Calculations on CaMgIn in P4/nmm (at p = 2 GPa) with HSE06 yield a theoretical energy gap of 0.0 eV.
Calculations on tetragonal zircon BiVO4 in I41/amd with r2SCANh yield a theoretical energy gap of 3.6 eV.
With HSE06, we obtain for AgAu₂F₈ in P2₁/c a theoretical energy gap of 2.2 eV.
Calculations on Sr10Mg5WMo4O30 in P-1 with HSE06 yield a theoretical energy gap of 3.6 eV.
Calculations on Si₂C₂H₃Cl₅ in P1̄ with HSE06 yield a theoretical energy gap of 6.5 eV.
Calculations on V2GaN in P63/mmc with r²SCAN yield a theoretical energy gap of 0.0 eV.
Calculations on the MgLaAu₄Zn₂(101̄0) surface in R3̄m (film thickness 5.1 Å) with PBEsol yield a theoretical energy gap of 0.0 eV.
Calculations on MgZn₃Se₄ in I4̄2m with DD-r2SCANH with spin-orbit coupling yield a theoretical energy gap of 3.1 eV.